DFT results

compound & space group & method & result \\
\hline
AgIn$_{2}$AsSe$_{2}$ & #119 & HSE & unit cell volume (12 atoms) 339.9 Å³ \\
potassium auride (KAu) & #221 & r²SCAN+rVV10 & unit cell volume (Z = 1) 57.32 Å³ \\
Ba$_{2}$InSbSe$_{5}$ & #36 & SevenNet-0+D3(BJ) (machine-learned potential) & cell volume V (Z = 4) 1074 Å³ \\
zinc-blende gallium arsenide & - & GGA-PBEsol & conventional cell volume 181.7 Å³; number of formula units Z 4 \\